Calculated properties

We ran HSE06+BSE on Al2S3 (Imm2) (on the lattice of Al2Se3) and found that its E_b (lowest direct exciton) is 0.485 eV and its BSE refractive index at 589 nm is 2.254.
We ran HSE06+BSE on NbNO2F6 (#12) and found that its E_b (lowest direct exciton) is 3.130 eV, its excitation energy of the lowest-lying bright excitonic state is 4.215 eV and its BSE refractive index at 589 nm is 1.642.
When NaBrF2 (#166) (-3.6% (0001) biaxial strain, out-of-plane dimension fixed) is calculated with HSE06+BSE, the E_b (lowest direct exciton) is 2.373 eV.
We ran HSE06+BSE on trichloromethane (#173) (external pressure of 8 GPa) and found that its E_b (lowest direct exciton) is 1.422 eV, its excitation energy of the lowest-lying bright excitonic state is 5.372 eV and its BSE refractive index at 589 nm is 1.988.
We ran HSE06+BSE on a sheet of H3CdSI3 (P1) (1 layer) and found that its E_b (lowest direct exciton) is 1.542 eV and its excitation energy of the lowest-lying bright excitonic state is 2.347 eV.
We ran HSE06+BSE on CaHOF (#160) and found that its E_b (lowest direct exciton) is 1.360 eV, its excitation energy of the lowest-lying bright excitonic state is 5.420 eV and its BSE refractive index at 589 nm is 1.553.
When yttrium oxide iodide (#59) is calculated with HSE06+BSE, the E_b (lowest direct exciton) is 0.866 eV, the excitation energy of the lowest-lying bright excitonic state is 3.909 eV and the BSE refractive index at 589 nm is 2.184.
When ScRbO2 (#194) is calculated with G0W0+BSE, the E_b (lowest direct exciton) is 0.594 eV and the BSE refractive index at 589 nm is 2.025.
When AgK5O2Se (#123) (uniaxially strained by -1% along [001]) is calculated with HSE06+BSE, the E_b (lowest direct exciton) is 1.328 eV.
When C5H12Te4 (#82) is calculated with HSE06+BSE, the E_b (lowest direct exciton) is 1.041 eV.
We ran HSE06+BSE on AlKSiO4 (#82) and found that its E_b (lowest direct exciton) is 1.114 eV, its reflectivity at 589 nm is 5.337 % and its n at 589 nm is 1.601. When AlKSiO4 (kaliophilite) is measured, the refractive index is 1.532 (at 589 nm, single tabulated index).
When Mg6ZnO7 (Immm) is calculated with HSE06+BSE, the E_b (lowest direct exciton) is 0.801 eV and the BSE refractive index at 589 nm is 1.786.
We ran HSE06+BSE on lanthanum yttriate (#148) (remark: doubtful) and found that its E_b (lowest direct exciton) is 0.639 eV, its excitation energy of the lowest-lying bright excitonic state is 5.216 eV and its BSE refractive index at 589 nm is 2.085.
When HfSnF6 (#225) is calculated with HSE06+BSE, the E_b (lowest direct exciton) is 0.843 eV, the excitation energy of the lowest-lying bright excitonic state is 4.997 eV and the BSE refractive index at 589 nm is 1.628.
When KYO2 (P63/mmc) is calculated with HSE06+BSE, the E_b (lowest direct exciton) is 0.844 eV, the excitation energy of the lowest-lying bright excitonic state is 5.122 eV and the BSE refractive index at 589 nm is 1.926.
When TeF6 (Im-3m) (at 6 GPa) is calculated with G0W0+BSE, the E_b (lowest direct exciton) is 3.531 eV, the excitation energy of the lowest-lying bright excitonic state is 8.772 eV and the BSE refractive index at 589 nm is 1.386.